Calculations on C3 S3 Ti4 V2 (#15) with r2SCAN yield a Vzz at the V nucleus of 1.77 ×10²¹ V/m², an electric field gradient asymmetry η at the vanadium nucleus of 0.49, a V NQCC (absolute value) of 2.22 MHz and a highest V NQR frequency of 0.464 MHz.
Calculations on YMgRh4 (F-43m) with r2SCAN yield a Vzz at the Y nucleus of 0.00 ×10²¹ V/m², a Vzz at the Mg nucleus of 0.00 ×10²¹ V/m², a Vzz at the Rh nucleus of -1.63 ×10²¹ V/m² and an electric field gradient asymmetry η at the rhodium nucleus of 0.00.
With r2SCAN, we obtain for Cr1 Ru5 Ta6 (#65) a Vzz at the Cr nucleus of 0.21 ×10²¹ V/m², an electric field gradient asymmetry η at the chromium nucleus of 0.28, a Cr NQCC (absolute value) of 0.778 MHz and a highest Cr NQR frequency of 0.394 MHz.
Calculations on As2 Br6 Cl3 K3 (#164) with r²SCAN+rVV10 yield a Vzz at the As nucleus of -3.22 ×10²¹ V/m², an electric field gradient asymmetry η at the arsenic nucleus of 0.00, an As NQCC (absolute value) of 24.2 MHz, a highest As NQR frequency of 12.1 MHz, a Vzz at the Br nucleus of 40.2 ×10²¹ V/m² and an electric field gradient asymmetry η at the bromine nucleus of 0.03.
Calculations on Ba2 O17 P6 (#14) with r2SCAN yield a Vzz at the Ba nucleus of -10.6 ×10²¹ V/m², an electric field gradient asymmetry η at the barium nucleus of 0.50, a Ba NQCC (absolute value) of 60.7 MHz and a highest Ba NQR frequency of 31.6 MHz.
Calculations on As1 Sb1 Sr1 (#11) with r²SCAN+rVV10 yield a Vzz at the Sr nucleus of 7.55 ×10²¹ V/m², an electric field gradient asymmetry η at the strontium nucleus of 0.04, a Sr NQCC (absolute value) of 55.7 MHz, a highest Sr NQR frequency of 9.28 MHz and a Vzz at the Sb nucleus of -10.5 ×10²¹ V/m².
Calculations on YbClF (P4/nmm) with r2SCAN yield a Vzz at the Yb nucleus of 1.39 ×10²¹ V/m², an electric field gradient asymmetry η at the ytterbium nucleus of 0.00, a Vzz at the Cl nucleus of -2.01 ×10²¹ V/m², an electric field gradient asymmetry η at the chlorine nucleus of 0.00, a Cl NQCC (absolute value) of 3.97 MHz and a highest Cl NQR frequency of 1.98 MHz.
Calculations on In2 Mg4 Y1 (#136) with r2SCAN yield a Vzz at the In nucleus of 7.43 ×10²¹ V/m², an electric field gradient asymmetry η at the indium nucleus of 0.61, an In NQCC (absolute value) of 139 MHz and a highest In NQR frequency of 22.4 MHz.
Calculations on Fe3Rh2Pt3 (Immm) with r2SCAN yield a Vzz at the Rh nucleus of -1.82 ×10²¹ V/m².
Calculations on Au12 Si7 Y2 (#147) with r2SCAN yield a Vzz at the Y nucleus of -2.62 ×10²¹ V/m² and an electric field gradient asymmetry η at the yttrium nucleus of 0.00.
With r2SCAN, we obtain for Ag1 Pb1 S3 Sb1 (#14) a Vzz at the Ag nucleus of -9.74 ×10²¹ V/m², an electric field gradient asymmetry η at the silver nucleus of 0.66, a Vzz at the Pb nucleus of -10.1 ×10²¹ V/m², an electric field gradient asymmetry η at the lead nucleus of 0.84, a Vzz at the Sb nucleus of -25.7 ×10²¹ V/m² and an electric field gradient asymmetry η at the antimony nucleus of 0.31.
With r²SCAN+rVV10, we obtain for Au1 Ca2 Sb1 (#38) a Vzz at the Sb nucleus of -15.2 ×10²¹ V/m², an electric field gradient asymmetry η at the antimony nucleus of 0.39, a Sb NQCC (absolute value) of 199 MHz and a highest Sb NQR frequency of 58.1 MHz.
Calculations on Al1 Ca1 O5 Pa1 (#15) with r2SCAN yield a Vzz at the Ca nucleus of 7.05 ×10²¹ V/m², an electric field gradient asymmetry η at the calcium nucleus of 0.35, a Ca NQCC (absolute value) of 6.96 MHz, a highest Ca NQR frequency of 1.47 MHz, a Vzz at the Al nucleus of -1.23 ×10²¹ V/m² and an electric field gradient asymmetry η at the aluminum nucleus of 0.81.
Calculations on 1T-Gd2CCl2 (#164) with r²SCAN+rVV10 yield a Vzz at the Gd nucleus of 1.56 ×10²¹ V/m², an electric field gradient asymmetry η at the gadolinium nucleus of 0.25, a Gd NQCC (absolute value) of 47.9 MHz, a highest Gd NQR frequency of 24.2 MHz, a Vzz at the C nucleus of 0.102 ×10²¹ V/m² and an electric field gradient asymmetry η at the carbon nucleus of 0.16.
With r2SCAN, we obtain for Ca2 La1 Si4 (#71) a Vzz at the Ca nucleus of 0.39 ×10²¹ V/m², an electric field gradient asymmetry η at the calcium nucleus of 0.61, a Ca NQCC (absolute value) of 0.381 MHz, a highest Ca NQR frequency of 0.079 MHz, a Vzz at the La nucleus of -4.58 ×10²¹ V/m² and an electric field gradient asymmetry η at the lanthanum nucleus of 0.51.
With r²SCAN+rVV10, we obtain for P2 Rb2 S6 (#71) a Vzz at the Rb nucleus of 2.55 ×10²¹ V/m², an electric field gradient asymmetry η at the rubidium nucleus of 0.46, a Rb NQCC (absolute value) of 8.22 MHz, a highest Rb NQR frequency of 4.26 MHz, a Vzz at the P nucleus of -5.01 ×10²¹ V/m² and an electric field gradient asymmetry η at the phosphorus nucleus of 0.48.
With r2SCAN, we obtain for B2 Co7 Y3 (#166) a Vzz at the B nucleus of -0.36 ×10²¹ V/m², an electric field gradient asymmetry η at the boron nucleus of 0.00, a B NQCC (absolute value) of 0.355 MHz and a highest B NQR frequency of 0.177 MHz.
With r²SCAN+rVV10, we obtain for Pb1 Pu3 Rb3 Se8 (#166) a Vzz at the Rb nucleus of -3.96 ×10²¹ V/m², an electric field gradient asymmetry η at the rubidium nucleus of 0.93, a Rb NQCC (absolute value) of 12.8 MHz, a highest Rb NQR frequency of 7.26 MHz, a Vzz at the Pb nucleus of -1.71 ×10²¹ V/m² and an electric field gradient asymmetry η at the lead nucleus of 0.36.
With r²SCAN+rVV10, we obtain for Ac3 Ce1 Cs4 Se8 (#166) a Vzz at the Ac nucleus of 12.1 ×10²¹ V/m² and an electric field gradient asymmetry η at the actinium nucleus of 0.23.
With r2SCAN, we obtain for La3Mg2RuO9 (P21/c) a Vzz at the Ru nucleus of 0.45 ×10²¹ V/m², an electric field gradient asymmetry η at the ruthenium nucleus of 0.72, a Ru NQCC (absolute value) of 5.06 MHz and a highest Ru NQR frequency of 1.40 MHz.
With r2SCAN, we obtain for Ag5 Ga4 Zn2 (#12) a Vzz at the Zn nucleus of -2.98 ×10²¹ V/m², an electric field gradient asymmetry η at the zinc nucleus of 0.87, a Zn NQCC (absolute value) of 8.80 MHz and a highest Zn NQR frequency of 2.38 MHz.
Calculations on Ca1 Cu1 Sr2 (#63) with r2SCAN yield a Vzz at the Sr nucleus of -1.40 ×10²¹ V/m², an electric field gradient asymmetry η at the strontium nucleus of 0.58, a Sr NQCC (absolute value) of 10.3 MHz, a highest Sr NQR frequency of 1.68 MHz, a Vzz at the Ca nucleus of 1.17 ×10²¹ V/m² and an electric field gradient asymmetry η at the calcium nucleus of 0.03.
With r2SCAN, we obtain for MnAu6Al (I4/mmm) a Vzz at the Mn nucleus of 0.50 ×10²¹ V/m², an electric field gradient asymmetry η at the manganese nucleus of 0.00, a Mn NQCC (absolute value) of 4.00 MHz, a highest Mn NQR frequency of 1.20 MHz, a Vzz at the Al nucleus of 0.44 ×10²¹ V/m² and an electric field gradient asymmetry η at the aluminum nucleus of 0.00.
Calculations on Ag1 Au1 B2 Pt6 (#191) with r2SCAN yield a Vzz at the Ag nucleus of -2.88 ×10²¹ V/m², an electric field gradient asymmetry η at the silver nucleus of 0.00 and an electric field gradient asymmetry η at the boron nucleus of 0.00.
With r²SCAN+rVV10, we obtain for C24H32Cl4N8O2Pt (#2) a Vzz at the O nucleus of 17.5 ×10²¹ V/m², an electric field gradient asymmetry η at the oxygen nucleus of 0.59, an O NQCC (absolute value) of 10.8 MHz and a highest O NQR frequency of 3.07 MHz.
Calculations on Mn1 Rh1 Ta1 Ti1 (#99) with r2SCAN yield a Vzz at the Rh nucleus of -4.17 ×10²¹ V/m² and an electric field gradient asymmetry η at the rhodium nucleus of 0.00.
With r2SCAN, we obtain for Sc2ZrP3 (Pnma) a Vzz at the Zr nucleus of -0.68 ×10²¹ V/m², an electric field gradient asymmetry η at the zirconium nucleus of 0.90, a Zr NQCC (absolute value) of 2.90 MHz and a highest Zr NQR frequency of 0.779 MHz.
Calculations on Zr4AuC2As (P-6m2) with r2SCAN yield a Vzz at the As nucleus of -4.07 ×10²¹ V/m², an electric field gradient asymmetry η at the arsenic nucleus of 0.00, an As NQCC (absolute value) of 30.6 MHz and a highest As NQR frequency of 15.3 MHz.
With r2SCAN, we obtain for Al3 Si1 Sr1 (#107) a Vzz at the Sr nucleus of 0.33 ×10²¹ V/m², an electric field gradient asymmetry η at the strontium nucleus of 0.00, a Sr NQCC (absolute value) of 2.45 MHz, a highest Sr NQR frequency of 0.408 MHz and a Vzz at the Si nucleus of -0.01 ×10²¹ V/m².
Calculations on Li1 Rb2 Te4 V1 (#70) with r²SCAN+rVV10 yield a Vzz at the Te nucleus of 6.75 ×10²¹ V/m² and an electric field gradient asymmetry η at the tellurium nucleus of 0.30.
Calculations on C4H7N3O (#14) with r²SCAN+rVV10 yield a Vzz at the O nucleus of 15.9 ×10²¹ V/m², an electric field gradient asymmetry η at the oxygen nucleus of 0.93, an O NQCC (absolute value) of 9.82 MHz and a highest O NQR frequency of 2.63 MHz.
Calculations on Pt2 Ta3 V3 (#155) with r2SCAN yield a Vzz at the Ta nucleus of 12.9 ×10²¹ V/m², an electric field gradient asymmetry η at the tantalum nucleus of 0.02, a Ta NQCC (absolute value) of 986 MHz, a highest Ta NQR frequency of 211 MHz, a Vzz at the V nucleus of 1.31 ×10²¹ V/m² and an electric field gradient asymmetry η at the vanadium nucleus of 0.38.